With r²SCAN+U+rVV10, we obtain for CoNbCl6 (space group P1) a ρ_calc of 3.14 g cm⁻³ and a signed distance to the hull of all other phases (positive above) of 46 meV per atom.
Calculations on CI6Cl3 (space group Cm) with r²SCAN+D4 yield a ρ_calc of 3.89 g cm⁻³ and a signed distance to the hull of all other phases (positive above) of 95 meV per atom.
Calculations on SrCuPF (space group P4/nmm) with DFT (PBEsol) yield a ρ_calc of 5.01 g cm⁻³ and a density of states at the Fermi level of 0.33 per eV per atom.
With r²SCAN+rVV10, we obtain for Cs2Si2S5 (space group I-42m) a ρ_calc of 2.68 g cm⁻³, a signed distance to the hull of all other phases (positive above) of 23 meV per atom and an energy of cohesion of 4.14 eV per atom.
With r2SCAN meta-GGA, we obtain for lithium tetrahydridoberyllate (space group Pmn2_1) a ρ_calc of 0.68 g cm⁻³, a signed distance to the hull of all other phases (positive above) of 12 meV per atom and an energy of cohesion of 2.67 eV per atom.
With DFT (PBE), we obtain for La2ZnAlI (space group P6_3mc) a ρ_calc of 5.64 g cm⁻³, a signed distance to the hull of all other phases (positive above) of 3 meV per atom, an energy of cohesion of 3.61 eV per atom and a density of states at the Fermi level of 0.86 per eV per atom.
With r²SCAN+rVV10, we obtain for Cs2TlIO6 (space group Fm-3m) a ρ_calc of 7.42 g cm⁻³, an energy of cohesion of 3.16 eV per atom and a density of states at the Fermi level of 0.45 per eV per atom.
Calculations on ZrTc2 (space group Fd-3m) with r2SCAN meta-GGA yield a ρ_calc of 9.35 g cm⁻³, a signed distance to the hull of all other phases (positive above) of 25 meV per atom, an energy of cohesion of 6.40 eV per atom and a density of states at the Fermi level of 1.18 per eV per atom.
Calculations on Na4Tl3FeO8 (space group C2/m) with r²SCAN+U yield a ρ_calc of 7.23 g cm⁻³ and a signed distance to the hull of all other phases (positive above) of 32 meV per atom.
With r²SCAN+rVV10, we obtain for KMgP (space group P4/nmm) a ρ_calc of 2.13 g cm⁻³, a signed distance to the hull of all other phases (positive above) of -172 meV per atom and an energy of cohesion of 2.91 eV per atom.
With r2SCAN meta-GGA, we obtain for Rb2BaAu4Te4 (space group Pmm2) a ρ_calc of 6.46 g cm⁻³, a signed distance to the hull of all other phases (positive above) of 33 meV per atom and an energy of cohesion of 3.18 eV per atom.
Calculations on NBrO3 (space group Cm) with r²SCAN+D4 yield a ρ_calc of 2.80 g cm⁻³ and a signed distance to the hull of all other phases (positive above) of 70 meV per atom.
Experiment gives ZnIn2Se4 (defect chalcopyrite, I-4) a density of 5.44 g/cm³. Calculations on zinc indium selenide (space group R3m) with r²SCAN+rVV10 yield a ρ_calc of 5.56 g cm⁻³, a signed distance to the hull of all other phases (positive above) of 66 meV per atom and an energy of cohesion of 3.21 eV per atom.
Calculations on IrTlGe4 (space group I4/mcm) with r2SCAN meta-GGA yield a ρ_calc of 8.47 g cm⁻³, a signed distance to the hull of all other phases (positive above) of 166 meV per atom, an energy of cohesion of 4.09 eV per atom and a density of states at the Fermi level of 0.22 per eV per atom.
Experimentally, ThPb (tetragonal, related to α-ThSi2, I41/amd) has a density of 12.51 g/cm³ (X-ray density, X-ray powder diffraction). With r²SCAN+rVV10, we obtain for ThPb (space group Fm-3m) a ρ_calc of 10.86 g cm⁻³, an energy of cohesion of 5.19 eV per atom and a density of states at the Fermi level of 0.246 per eV per atom.
With r²SCAN+rVV10, we obtain for CsRuNb2S3 (space group Pm) a ρ_calc of 5.11 g cm⁻³, a signed distance to the hull of all other phases (positive above) of 139 meV per atom and an energy of cohesion of 5.38 eV per atom.
Calculations on SCOC (space group I4/mmm) with r2SCAN meta-GGA yield a ρ_calc of 4.59 g cm⁻³, a signed distance to the hull of all other phases (positive above) of -21 meV per atom and an energy of cohesion of 4.62 eV per atom.
Calculations on aluminium orthoborate (space group P6_322) with r2SCAN meta-GGA yield a ρ_calc of 3.53 g cm⁻³, a signed distance to the hull of all other phases (positive above) of 102 meV per atom and an energy of cohesion of 6.52 eV per atom.
In experiments on BN (F-43m), the density is 3.49 g/cm³ (cubic, polycrystal, compact pressed at 2440 C, no residual graphitic BN, water immersion) and the cohesive energy is 6.7 eV per atom (zincblende). Calculations on boron nitride (space group F-43m) with r2SCAN meta-GGA yield a ρ_calc of 3.50 g cm⁻³, a signed distance to the hull of all other phases (positive above) of 59 meV per atom and an energy of cohesion of 6.81 eV per atom.
Measurements on MnF2 (P42/mnm) find a density of 3.98 g/cm³ (given as specific gravity). With r²SCAN+U, we obtain for fluorite-type manganous fluoride a ρ_calc of 4.45 g cm⁻³ and a signed distance to the hull of all other phases (positive above) of 27 meV per atom.
With r²SCAN+U+rVV10, we obtain for MnMoTeBr3 (space group Cmc21) a ρ_calc of 4.74 g cm⁻³.
Calculations on Y3Sn5Bi2 (space group Cmmm) with r²SCAN+rVV10 yield a ρ_calc of 7.90 g cm⁻³, a signed distance to the hull of all other phases (positive above) of 93 meV per atom, an energy of cohesion of 4.12 eV per atom and a density of states at the Fermi level of 0.42 per eV per atom.
With r2SCAN meta-GGA, we obtain for monoclinic niobium oxide phosphate (space group P2_1/c) a ρ_calc of 3.39 g cm⁻³, a signed distance to the hull of all other phases (positive above) of -39 meV per atom and an energy of cohesion of 6.13 eV per atom.
With r2SCAN meta-GGA, we obtain for TlScO2 (space group P6_3/mmc) a ρ_calc of 8.03 g cm⁻³, a signed distance to the hull of all other phases (positive above) of 101 meV per atom and an energy of cohesion of 5.51 eV per atom.